orthorhombic Ho(TeO3)Cl (space group Pnma, No. 62) by r²SCAN → incompressibility 45 GPa
LaRuCoB2 (space group I-4m2) by HSE12s (remark: without LO-TO splitting) → ω_max(Γ) 659 cm^-1
tetragonal Na5GdMo4O16 (space group I41/a, No. 88), temp. 300 K by r²SCAN → κ_lat 1.4 W/mK, lattice thermal conductivity without isotope scattering 1.4 W/mK, κ_lat (grain size 100 nm) 1.2 W/mK, thermal diffusivity α (lattice only) 0.61 mm²/s, volumetric specific heat at constant volume 2.24 MJ/(m³ K), anharmonic linewidth/frequency (heat-capacity-weighted, %) 4.1
cubic Pb3SnTe4 (space group Pm-3m, No. 221), free carriers (electrons) by HSE06+SOC → maximum PF/τ at 600 K with a Seebeck coefficient of at least 100 μV/K in magnitude 14 ×10¹⁰ W/(m K² s), maximum PF/τ at 900 K with a Seebeck coefficient of at least 100 μV/K in magnitude 33 ×10¹⁰ W/(m K² s)
tetragonal Ti4TaC4 (space group I4/m, No. 87) by r2SCAN+rVV10 → Ep,mid/Ep,max of the three principal plasma energies 1, α_sol (flat surface) 48 %, visible light transmittance of a film 10 nm thick 25 %, −Re(ε)/Im(ε) at a wavelength of 633 nm 0.00, reflectance (633 nm) 54 %, reflectance contrast between polarisations at 633 nm 8 points
spinel CuRh2S4 (space group Fd-3m, No. 227) by rev-vdW-DF2 → magnetization M 0.0 μB/atom
BeSiP2 (space group I-42d), Si vacancy, in the growth that favours it most by r2SCAN with HSE06 band edges (remark: further charges may be stable) → formation energy at the VBM for charge state +2 1.53 eV, formation energy at the VBM for charge state +1 1.88 eV, formation energy at the VBM for charge state 0 2.81 eV, formation energy at the VBM for charge state -1 5.08 eV, formation energy at the VBM for charge state -2 6.69 eV, formation energy at the VBM for charge state -3 8.78 eV
RbAl(SO4)2 (space group P-3m1), holes by HSE06+SOC → S at carrier concentration 1e+18 cm⁻³ and T = 900 K 862 μV K⁻¹, S at carrier concentration 1e+19 cm⁻³ and T = 900 K 663 μV K⁻¹, S at carrier concentration 1e+20 cm⁻³ and T = 900 K 465 μV K⁻¹, S at carrier concentration 1e+21 cm⁻³ and T = 900 K 265 μV K⁻¹
P42/mnm MnF2(100) with a Pm-3m KZnF3(110) overlayer by r2SCAN+rVV10 with HSE06 band edges → hole barrier from KZnF3 into MnF2 -2.04 eV, electron barrier from MnF2 into KZnF3 -0.477 eV
monoclinic AgMg2InSe4 (space group Cm, No. 8), Mg-site Li (LiMg), crystallographic site 2a located at 0.23, 0, 0.58 by r2SCAN+rVV10 with HSE06 band edges → ε(0/-) − Ev 0.14 eV, Ec − ε(0/-) 1.02 eV
tetragonal Ni2CuAl3 (space group P4/mmm, No. 123), (1 1 0) face, top layer Ni2CuAl3, then Ni2CuAl3 by r²SCAN → E_surf 1.6 J m⁻²
CaLaAgTe2Se (space group Cmcm) by r2SCAN+rVV10 → energy above the hull (EAH) 99 meV per atom, E_coh 4.39 eV per atom, crystallographic density Dx 5.91 g/cm3, formation energy with SOC -1.496 eV per atom